Simulation summary

## tetragonal VPt2Ge (I4/mmm, #139)
PBEsol+SOC results
remark: not the ground state
magnetic moment: 1.19 μB/formula unit

## BaNi3In4Ga (P6/mmm)
r2SCAN results
net moment per formula unit: 0.00 μB

## orthorhombic Sm3Pd3Ga8 (Immm, #71)
r2SCAN results
remark: 4f moments left out
magnetic moment: 0.00 μB per formula unit

## orthorhombic GaZr2SbO8 (Immm, #71)
r2SCAN results
magnetic moment per formula unit: 0.00 μB

## YThW2N6 (R32)
r2SCAN results
net moment: 0.00 μB/formula unit

## CuZrF6 (I4/mmm)
r2SCAN+U results
magnetic moment per formula unit: 0.00 μB

## Hf3Ti6Cr4Ni (P63/mmc)
PBE results
magnetic moment: 0.00 μB/formula unit

## tetragonal FeGa2Ge (P42/mnm, #136)
r2SCAN+rVV10 results
net magnetic moment: 0.99 μB per formula unit

## Y2MgAu2 (P4/mbm)
PBE results
magnetic moment: 0.00 μB per formula unit

## trigonal TiN2O2F6 (P-3m1, #164)
r2SCAN+rVV10 results
magnetic moment: 0.00 μB/formula unit

## Ra2BaTiO5 (C2/m)
r2SCAN results
magnetic moment: 0.00 μB per formula unit

## orthorhombic CoNbTe2 (Cmce, #64)
r2SCAN+rVV10 results
magnetic moment per formula unit: 0.00 μB

## BiInSe3 (R3m)
r2SCAN+rVV10 results
net moment: 0.00 μB/formula unit

## Ir3Fe3Pt (Cmcm)
PBEsol results
total spin moment: 0.00 μB/formula unit

## Pd2InAl (P63/mmc)
r2SCAN results
net moment: 0.00 μB/formula unit

## monoclinic In31VTe16S32 (Cm, #8)
r2SCAN+rVV10 results
remark: the magnetic order is undecided
total magnetic moment per formula unit: 2.00 μB

## rocksalt copper(I) chloride
r2SCAN+rVV10 results
total spin moment: 0.00 μB per formula unit

## orthorhombic CoRhAg14 (Cmmm, #65)
HSE06 results
remark: another spin order may be lower
net magnetic moment: 2.11 μB per formula unit

## tetragonal BaPbMnO4 (I4mm, #107)
HSE06 results
total spin moment: 0.00 μB/formula unit

## Sc12Ni6Zn (Im-3)
r2SCAN results
magnetic moment: 2.55 μB/formula unit

## orthorhombic CdMnZnSe3 (Imm2, #44)
r2SCAN results
remark: not the ground state
total spin moment per formula unit: 5.00 μB

## orthorhombic TiVO3 (Pnma, #62)
r2SCAN+U results
total magnetic moment: 3.0 μB per formula unit

## HgAu2Se2 (C2/m)
HSE06+D3 results
net moment per formula unit: 0.00 μB

## tetragonal FLiBe (I4/m, #87)
r2SCAN+rVV10 results
magnetic moment per formula unit: 0.00 μB

## orthorhombic VTaO4 (Cmmm, #65)
BLYP results
remark: other calculations of this phase find no net moment
total spin moment: 1.99 μB/formula unit

## trigonal RbCuGaF6 (P312, #149)
HSE06 results
remark: another spin order may be lower
net moment per formula unit: 1.00 μB

## rhombohedral Ba4La3H17 (R-3, #148)
r2SCAN+rVV10 results
magnetic moment: 0.00 μB/formula unit

## hexagonal Nb2FeCo3 (P63/mmc, #194)
SCAN results
remark: other calculations of this phase find no net moment
magnetic moment: 6.38 μB per formula unit

## Ta3B8 (C2/m)
r2SCAN results
magnetic moment: 0.00 μB per formula unit

## tetragonal Be2TeSe (P-4m2, #115)
r2SCAN+rVV10 results
total magnetization per formula unit: 0.00 μ_B

## HgTiO3 (R-3c)
r2SCAN results
net moment: 0.00 μB/formula unit

## Nb2Ga3 (Fdd2)
r2SCAN results
total spin moment per formula unit: 0.00 μB